At the r2SCAN level, orthorhombic Ba₂OBr₂ in No. 72 shows a static ε_r of 9.